Calculated properties

Task: estimate the G₀W₀@r2SCAN result for Ag₂SeS (No. 115).
Answer: G0W0 electron inelastic mean free path at 5 eV 2.9 nm, G0W0 quasiparticle lifetime of holes 2 eV below the Fermi level 1.4 fs and hole λ_inel (2 eV, G₀W₀) 0.7 nm